Simulation summary

r²SCAN gives the Sc-Hf-Rh-Zn compound ScHfRhZn [P4mm] an interband ε2 at 0.5 eV of 24, an interband ε2 at 0.75 eV of 17, an interband ε2 at 1 eV of 21, an interband ε2 at 1.25 eV of 31, an interband ε2 at 1.5 eV of 22 and an interband ε2 at 2 eV of 20. r²SCAN predicts that RbOH·H2O [Cmc21] has a shear modulus μ of 11.2 GPa, a Young's modulus of elasticity of 29.2 GPa, a Poisson's ratio σ of 0.31, a density of 2.91 g/cm3, a K of 24.0 GPa and an elastic anisotropy (universal index) of 2.2. r²SCAN predicts that the calcium cobalt copper germanide CaCoCuGe2 [I-4m2] has a Fermi-level DOS projected onto Ca 3d orbitals (per eV per Ca atom) of 0.26, a Fermi-level DOS projected onto Co 3d orbitals (per eV per Co atom) of 1.08, a Fermi-level DOS projected onto Cu 3d orbitals (per eV per Cu atom) of 0.12, a Fermi-level DOS projected onto Ge 4s orbitals (per eV per Ge atom) of 0.034 and a Fermi-level DOS projected onto Ge 4p orbitals (per eV per Ge atom) of 0.29. GGA-PBEsol predicts that C15 ScAl2 has a total magnetic moment per atom of 0.00 μB/atom. r²SCAN predicts that the Hf-Zr-Ni compound Hf3ZrNi2 [Fmm2] has a DOS at EF of 0.74 per eV per atom. As measured, MnP (Pnma) has a saturation moment per atom of 0.65 μB (MnP type, saturation magnetisation). r²SCAN gives B31 manganese phosphide a total magnetic moment per atom of 0.00 μB/atom. HSE predicts that BePbSn2Te4 [P2/m] (remark: doubtful: it includes the strain energy of another functional's geometry) has a ΔHf of -0.12 eV per atom. a learned potential predicts that Si27.4Al8.2O59.3N5.2 glass has a density of 2.363 g/cm3, an atomic number density ρ0 of 70.794 atoms/nm³ and a mean coordination number (CN) of cations of 4.026. r2SCAN + spin-orbit coupling gives conduction electrons in Ru-Ga compound RuGa3 [P4_2/mnm] (remark: The undoped crystal's own electrons and holes change the coefficient by 10 μV/K or more up to 10¹⁸ per cm³ at 600 K and up to 10²⁰ at 900 K, and the second set's often at heavier doping and lower temperature too. Those values, of which some even have their sign reversed, hang on the gap, and on giving electrons and holes the same relaxation time. HSE06 gives these bands a gap of 0.80 eV) a maximum PF/τ at 300 K with a Seebeck coefficient of at least 100 μV/K in magnitude of 14 ×10¹⁰ W/(m K² s). PET-MAD-S 1.6 (machine-learned potential) predicts that the zinc titanium bromide ZnTiBr6 [R-3] has a GH of 15.13 GPa, a Young's modulus E in the Hill approximation of 38.40 GPa, an elastic constant C11 of 43.94 GPa, an elastic constant C12 of 13.22 GPa, an elastic constant C13 of 18.22 GPa and an elastic constant C33 of 70.00 GPa. GGA-PBEsol predicts that Hf incorporated on the vanadium sublattice in tantalum vanadium germanide TaV2Ge6 [C222] (1 in 8) has a substitution energy of -0.71 eV. r²SCAN predicts that the calcium tin fluoride Ca3SnF2 [Cmcm] has a Fröhlich α (holes) of 2.18, a polaronic binding energy of a hole of 60 meV and a mean LO phonon frequency ωLO of 26 meV. r²SCAN gives the Ba-Ga-Al compound BaGa2Al [Pnma] a NN Ga–Ga separation of 2.49 angstrom, a shortest Ga–Al distance of 2.67 angstrom and a shortest Ba–Ga distance of 3.35 angstrom. r2SCAN+rVV10 predicts that the strontium uranium sulfide SrU2S6 [P-31m] has a convex hull distance ΔE_hull of 72 meV/atom, a cohesive energy of the solid of 5.32 eV per atom, a density of 5.00 g/cm3 and an E_form (SOC) of -1.746 eV per atom. r²SCAN predicts that V5SiB2 T2 phase has a 3d-projected electron count per V site in the occupied bands of 3.9, an occupied V 3d band center relative to the Fermi level of -1.77 eV, a 3p-projected electron count per Si site in the occupied bands of 3.1, an occupied Si 3p band center relative to the Fermi level of -3.30 eV, a 2p-projected electron count per B site in the occupied bands of 2.7 and an occupied B 2p band center relative to the Fermi level of -3.41 eV. HSE predicts that the magnesium zinc chloride MgZnCl4 [I-4] has a theoretical E_gap of 6.27 eV. r2SCAN+rVV10 gives the magnesium gallium telluride MgGa2Te4 [R-3m] (at 600 K) a median group velocity vg of the heat carriers in the most thermally resistive direction of 1.5 km/s and a median τ of heat-carrying phonons along the direction of lowest κ of 59 ps. r2SCAN+rVV10 with HSE06 band edges predicts that Pm-3m ScAl3(110) on I-42d CuAlTe2(110) (remark: this method failed a lab check: a barrier's change between two metals on one substrate) has an electron Schottky barrier of 1.38 eV and a hole Schottky barrier of 0.73 eV. r²SCAN gives LiZn2BS4 [Pna2_1] (remark: no self-trapped carrier was found) an energy gain upon hole self-trapping of 0.00 eV. In the lab, unstrained Rh5Ge3 (Pbam) shows a band gap of 0 eV (a metal, no gap). optB88-vdW gives the rhodium germanide Rh5Ge3 [Cmmm] (on the lattice of Rh5Sn3) a theoretical E_gap of 0.00 eV. r2SCAN+U+rVV10 gives the nickel manganese oxide NiMn2O6 [C2/m] a depth of the other spin channel's band edge below the valence band maximum of 0.17 eV and an energy of the other spin channel's band edge above the conduction band minimum of 0.37 eV. r²SCAN gives the calcium indium oxide Ca6In2O [Fm-3m] an interband ε2 at 3 eV of 5.2 and an interband ε2 at 5 eV of 6.0. r2SCAN+U gives the magnesium iron scandium oxide MgFeScO4 [Imma] a root-mean-square displacement of Mg along one axis at 0 K of 0.049 angstrom, a root-mean-square displacement of Fe along one axis at 0 K of 0.038 angstrom, a root-mean-square displacement of Sc along one axis at 0 K of 0.040 angstrom and a root-mean-square displacement of O along one axis at 0 K of 0.053 angstrom. r2SCAN+U gives the lead neptunium osmium oxide PbNpOsO6 [P-31c] a total magnetic moment per atom of 0.00 μB/atom.